At the DFT-r2SCAN level, a crystalline Nb3ScN4 gate on amorphous Al2O3, with 2 O/nm² at the interface (remark: a learned potential made the glass; this method failed its lab check) shows an effective work function of 4.629 eV.
At the HSE12 level, Rb2LiAuH6 (I4/mmm) shows an electron effective mass of 0.88 electron masses.
According to DFT-r2SCAN, the (011) surface plane of Ca5Ni17Ge8 (Amm2) (NM calculation) has a surface energy of 1.21 J/m².
At the DFT-r2SCAN level, Ta2Ir5Si (Pbam) shows a formation energy of -0.64 eV per atom.
At the r²SCAN+SOC level, Hf3Sn (Pm-3n) shows a formation energy of -0.24 eV per atom.
According to r²SCAN with HSE06 band edges, Li at the Mg position in CaMgSe2 (R-3m) (in the growth regime where the defect forms most readily) (remark: further charges may be stable) has a formation energy with Fermi level in mid gap of -0.48 eV.
At the r²SCAN+U level, Cu12Mo3O16(SO4)5 (Pm) shows a mean Bader charge (Cu) of 1.33 e, a mean Bader charge (Mo) of 2.79 e, a mean Bader charge (S) of 4.09 e and a mean Bader charge (O) of -1.24 e.
At the DFT-r2SCAN level, CsKAuF6 (Cm) shows an electrons per atom (filled shells, F 2p) of 5.6 and a band centre from the valence band top (filled shells, F 2p) of -3.16 eV.